Simulation summary

1. BSb [No. 216]: an independent-particle absorption spectrum (r²SCAN, shifted to G0W0's gap) theoretical energy of the absorption threshold above the fundamental gap 2.15 eV, Δn at 589 nm 0.000, real refractive index (589 nm) 3.40